Formula & Space group & Functional & Remark & Logarithmic volume derivative of the magnetic moment & Bulk modulus [GPa] & experiment \\
\hline
hexagonal ScTe & P-6m2, #187 & r2SCAN+rVV10 & - & 0.68 & 66.9 & - \\
triclinic V13Fe2 & P-1, #2 & r2SCAN meta-GGA & - & 10.9 & 160 & - \\
tetragonal Ta5Fe & P4/mmm, #123 & r2SCAN meta-GGA & - & 2.67 & 200 & - \\
orthorhombic La4SnSbO & Cmcm, #63 & r2SCAN+rVV10 & - & 0.73 & 62.0 & - \\
monoclinic Ba8AgZn2 & C2/m, #12 & r2SCAN meta-GGA & - & 3.43 & 11.8 & - \\
Zr6CoCu & I4/mmm & r2SCAN meta-GGA & - & 1.18 & 106 & - \\
cubic Dy4FeGa12 & Im-3m, #229 & r2SCAN meta-GGA & 4f moments left out & 1.15 & 84.6 & - \\
monoclinic La8N5 & C2/m, #12 & r2SCAN meta-GGA & - & 0.16 & 62.8 & - \\
orthorhombic NbMnCoPt & Pmmm, #47 & r2SCAN meta-GGA & - & 1.70 & 187 & - \\
Fe2Zn3 & I4/mmm & r2SCAN meta-GGA & - & 0.64 & 124 & - \\
tetragonal V2MoMn3 & P4/mmm, #123 & r2SCAN meta-GGA & - & 2.29 & 100 & - \\
rhombohedral Ba2Sc2Mg15 & R-3m, #166 & r2SCAN meta-GGA & - & 0.88 & 32.6 & - \\
orthorhombic ZrCr2 & Cmcm, #63 & r2SCAN meta-GGA & - & 1.96 & 83.6 & ZrCr2 (C15, Fd-3m): bulk modulus = 162 GPa \\
monoclinic Cu3Mn4S8 & Cm, #8 & r2SCAN meta-GGA & - & 0.50 & 65.9 & - \\
tetragonal Ti5MoPt4 & P4/mmm, #123 & r2SCAN meta-GGA & - & 2.53 & 196 & - \\
tetragonal TiAgZn & P4/nmm, #129 & r2SCAN meta-GGA & - & 2.15 & 108 & - \\